Computed values

| Formula | Space group | System | Method | Result |
|---|---|---|---|---|
| RbCuFeF6 | P1 | - | r2SCAN+U | mean atomic volume 15.4 Å^3/atom |
| γ-CuTi-type AgZr | - | +3.6% uniaxial strain along [110] | GGA-PBEsol | near-Fermi-level density of states (DOS, window half-width ≈ 0.2 eV) 0.571 states/eV per atom; average band velocity magnitude at EF 4.603 10⁵ m/s; orientationally averaged unscreened plasma frequency 4.425 eV; orientationally averaged ρλ figure of merit 13.19 10⁻¹⁶ Ω m²; strain energy 11.09 meV atom⁻¹; σ (uniaxial, tension positive) 5.003 GPa |
| AgLiSrTe2 | Pnma, orthorhombic | - | r2SCAN+rVV10 | theoretical density 5.50 g/cm3; ΔE vs. competing phases 45 meV atom⁻¹; cohesive energy (E_coh) 3.50 eV atom⁻¹ |
| AuIn2LiTe4 | I-4, tetragonal | - | r²SCAN | formation enthalpy -0.53 eV atom⁻¹ |
| KScTe2 | R-3m, rhombohedral | - | PET-MAD-S 1.6 (machine-learned potential) | lowest optical-branch frequency at the BZ center (negative for an imaginary mode) 99.36 cm^-1 |
| Cl5O7Ta4 | Pmmm, orthorhombic | - | HSE06 | computed lowest direct bandgap 1.83 eV |
| Fe2O6Pd | P312, trigonal | - | r2SCAN+U | mean atomic volume 10.0 Å^3/atom |
| F6KNaTh | P-3, trigonal | - | r2SCAN+rVV10 | formation enthalpy -3.90 eV atom⁻¹ |
| ordered Ge0.25Si0.75 | Fmm2, orthorhombic | +2% uniaxial strain along [100], other dimensions held | r²SCAN | strain energy 4.883 meV atom⁻¹; σ (uniaxial, tension positive) 3.585 GPa |
| Zr13Rh7 | P3m1 | - | r²SCAN | mean atomic volume 20.2 Å^3/atom |
| AlFSiSr | P3m1, trigonal | - | r²SCAN | formation enthalpy -1.69 eV atom⁻¹ |
| BeHf3 | P63/mmc, hexagonal | - | GGA-PBEsol | aggregate shear-wave velocity VS 1.867 km s⁻¹; Debye temperature from elastic constants 236.7 K |